First-principles data

We ran DFT-r2SCAN on Al substituting for Si in V3Mo3Si2 (R32) (1 in 8) and found that its density of states within about 0.4 eV of the Fermi energy is 0.511 states/eV per atom. We ran DFT-PBEsol on Cs$_{2}$KPb$_{2}$Cl$_{8}$ (P-1) (remark: doubtful: the average over energy may be far from the value at the Fermi level itself, and can even change the other way) and found that its density of states within about 0.4 eV of the Fermi energy is 0.305 states/eV per atom. When WMoRuCo$_{5}$ (C2) ([010] axis strained uniaxially by -0.8%) is calculated with r²SCAN+rVV10, the density of states within about 0.4 eV of the Fermi energy is 0.834 states/eV per atom. When AgPSe (Pnma) (ε$_{biax}$ = +0.8% in the (001) plane) is calculated with DFT (LDA), the density of states within about 0.4 eV of the Fermi energy is 0.158 states/eV per atom. We ran DFT-PBEsol on CoSn (P2$_{1}$/c) (remark: doubtful: the average over energy may be far from the value at the Fermi level itself, and can even change the other way) and found that its density of states within about 0.4 eV of the Fermi energy is 0.540 states/eV per atom. We ran DFT-PBEsol on a neutral Mn antisite on the Sn site (8-fold site) in Mn$_{2}$Pd$_{7}$Sn$_{3}$ (I4/mmm) (cell size N$_{atoms}$ = 24) (remark: doubtful: it relaxed to a cell whose proportions differ from the given one's by over 8%) and found that its density of states within about 0.4 eV of the Fermi energy is 0.495 states/eV per atom, its spin polarization near the Fermi level is -16.38 %, its M$_{tot}$ per cell is 21.23 μB and its largest on-site spin moment is 4.042 μB. When Ni5Cu2 (C2/m) is calculated with v2-sregTM, the density of states within about 0.4 eV of the Fermi energy is 1.120 states/eV per atom, the spin polarization near the Fermi level is -59.67 % and the largest on-site spin moment is 0.609 μB. We ran DFT (LDA) on Ti substituting for Sc (site 1 of 2) in Sc3SiS2 (C2/m) (1 in 15) and found that its density of states within about 0.4 eV of the Fermi energy is 0.387 states/eV per atom.